r2SCAN+rVV10 gives MoTiW2Te8 (Pmm2) a unit cell volume of 312.7 Å³ and a number of atoms in the cell of 12.
r²SCAN predicts that La6Mg22Al (Fm-3m) has a unit cell volume (Z = 4) of 3057 Å³.
PET-OMat-S (machine-learned potential) gives InPd4 (Imma) a unit cell volume of 329.0 Å³, a number of atoms in the cell of 20 and a volume per atom of 16.45 Å³.
DFT-LDA predicts that AlZnPSe (R3m) has a unit cell volume (hexagonal axes) of 249.9 Å³ and a number of atoms in the cell of 12.
r²SCAN gives BiAuO2 (P-1) a unit cell volume (8 atoms) of 151.8 Å³ and a volume per atom of 18.98 Å³.
SevenNet-0 (machine-learned potential) gives SnCu3Pt4 (I4/mmm) a unit cell volume of 237.8 Å³, a number of formula units Z of 2 and a volume per atom of 14.86 Å³.
PET-OMat-S (machine-learned potential) gives AlSc3N4 (Pmmm) a unit cell volume of 86.80 Å³, a number of atoms in the cell of 8 and a volume per atom of 10.85 Å³.
r²SCAN predicts that LuLa2Se3 (P-3m1) has a unit cell volume of 157.4 Å³ and a number of formula units Z of 1.
HSE gives CdAgAsS3 (P4322) a unit cell volume of 1027 Å³ and a number of formula units Z of 8.
r2SCANh predicts that Mo11CoSi24 (P1) has a unit cell volume of 472.3 Å³, a number of formula units Z of 1 and a volume per atom of 13.12 Å³.
GGA-PBEsol gives Ag3SbS2Te2 (C2) a unit cell volume (16 atoms) of 431.0 Å³.
r²SCAN predicts that V2AlScO8 (I-4m2) has a unit cell volume (Z = 2) of 263.5 Å³.
r²SCAN predicts that rhombohedral Bi2Te3 (R-3m) has a unit cell volume (hexagonal axes, 15 atoms) of 548.2 Å³.
r²SCAN gives YScGa (I4/mmm) a unit cell volume of 289.2 Å³ and a number of formula units Z of 4.
r²SCAN predicts that Bi2MnSc (Pmma) has a unit cell volume (8 atoms) of 210.0 Å³ and a volume per atom of 26.25 Å³.
GGA-PBEsol gives FrPtH (Cmcm) a unit cell volume of 310.8 Å³ and a number of atoms in the cell of 12.